DFT results

crystal & symmetry & case & method & remark & midgap formation energy [eV] \\
\hline
Mg3SeS2 & Immm & S vacancy, in the growth that favours it most & r2SCAN with HSE06 band edges & further charges may be stable & 0.44 \\
β-TaLi$_3$O$_4$ & C2/c & H at an interstitial site, growth conditions most conducive to defect formation & r2SCAN with HSE06 band edges & - & 1.00 \\
SrBa$_2$TeO$_6$ & R$\bar{3}$ & substitutional Sb impurity at the Te site, growth conditions most conducive to defect formation & r2SCAN with HSE06 band edges & - & -0.85 \\
CaSnO3 & R-3 & Ca vacancy, in the growth that favours it most & r2SCAN with HSE06 band edges & - & 2.62 \\
Be$_2$Si$_2$AsP$_3$ & C2 & substitutional Al impurity at the Si site, growth conditions most conducive to defect formation & r2SCAN with HSE06 band edges & - & 0.40 \\
BeKPO$_4$ & Pna2$_1$ & substitutional Cl impurity at the O site, Wyck. 4a, frac. coords. 0.25 0.04 0.23, most defect-favoring growth limit & r2SCAN with HSE06 band edges & further charges may be stable & 2.34 \\
B2CS & I-42d & F on S's site, in the growth that favours it most & r2SCAN with HSE06 band edges & - & 2.18 \\
Na2Te2O5 & C2/c & Mg on Na's site, site 8f at 0.05 0.02 0.41, in the growth that favours it most & r2SCAN with HSE06 band edges & - & 0.84 \\
ZrSrF$_6$ & Cmme & F-site vacancy, 16o position (0.19, 0.13, 0.74), in the growth limit where the defect forms most readily & r2SCAN with HSE06 band edges & - & -1.60 \\
PdSO$_4$ & C2/c & substitutional Co impurity at the Pd site, growth conditions most conducive to defect formation & r2SCAN with HSE06 band edges & further charges may be stable & 0.53 \\
MgCu$_2$SiSeS$_3$ & Cm & H at an interstitial site, growth conditions most conducive to defect formation & r2SCAN with HSE06 band edges & - & 1.90 \\
AgKO & I4/mmm & substitutional N impurity at the O site, growth conditions most conducive to defect formation & r2SCAN with HSE06 band edges & - & 3.40 \\
Sr2CaMoO6 & P21/c & N on O's site, site 4e at 0.36 0.23 0.05, in the growth that favours it most & r2SCAN with HSE06 band edges & further charges may be stable & 1.98 \\
GaInZnO$_4$ & R3m & substitutional Ce impurity at the In site, growth conditions most conducive to defect formation & r2SCAN with HSE06 band edges & further charges may be stable & -0.29 \\
Ca4P6O19 & P-1 & O vacancy, site 2i at 0.18 0.97 0.44, in the growth that favours it most & r2SCAN with HSE06 band edges & further charges may be stable & 1.84 \\
Li$_6$HoB$_3$O$_9$ & P2$_1$/c & Ho on the Li site, 4e (0.43, 0.0, 0.32), under optimal growth conditions for forming this defect & r2SCAN with HSE06 band edges & further charges may be stable & 1.12 \\